DFT results

CdTlCl2F (P21/m); r2SCAN+rVV10; hole density of states mass: 6.3 m_e; effective density of valence states at 300 K: 4e+20 per cm³; distance to the next valence band: 0.00 eV